Computed values

scheelite-type yttrium vanadate (space group #88) / PET-OMat-S (machine-learned potential) / conventional cell volume (24 atoms) 292.3 Å³
MgYSn2 (space group P4/mmm) / MACE-MPA-0 (machine-learned potential) / conventional cell volume 98.44 Å³ / number of formula units Z 1
BaFe2N2 (space group #72) / DFT-PBEsol / conventional cell volume 321.8 Å³ / number of formula units Z 4
GeBiSbTe4 (space group R-3m) / rVV10 / conventional cell volume (hexagonal axes) 1395 Å³ / number of atoms in the cell 42
BaAgSn (space group #44) / DFT (r2SCAN) / conventional cell volume 361.9 Å³ / number of formula units Z 4 / volume per atom 30.16 Å³
KNi2Sn5As3 (space group #160) / DFT (r2SCAN) / conventional cell volume (hexagonal axes, 33 atoms) 788.0 Å³
Hf2N2S (space group #194) / DFT (r2SCAN) / conventional cell volume (Z = 2) 142.1 Å³
La4Au3Pb (space group #25) / WC / conventional cell volume (Z = 1) 225.1 Å³ / volume per atom 28.14 Å³
Ti2WRh (space group #123) / PET-OMat-S (machine-learned potential) / conventional cell volume (4 atoms) 61.83 Å³
MgZnTe2 (space group #156) / DFT-PBEsol / conventional cell volume 122.3 Å³ / number of formula units Z 1
Ti3Mn2Ir (space group #123) / DFT (r2SCAN) / conventional cell volume (Z = 1) 82.26 Å³
CaGePN3 (space group #36) / DFT (r2SCAN) / conventional cell volume 335.5 Å³ / number of formula units Z 4 / volume per atom 13.98 Å³
MnCoZn2 (space group P4/mmm) / DFT-PBEsol / conventional cell volume 48.89 Å³ / number of formula units Z 1
Na2HgTe (space group Fm-3m) / r²SCAN+rVV10 / conventional cell volume 427.5 Å³ / number of atoms in the cell 16 / volume per atom 26.72 Å³
Li14Ba2Pt3 (space group #155) / DFT (r2SCAN) / conventional cell volume (hexagonal axes) 1129 Å³ / number of atoms in the cell 57
SnTe2 (space group Fd-3m) / DFT-PBEsol / conventional cell volume 1457 Å³ / number of atoms in the cell 48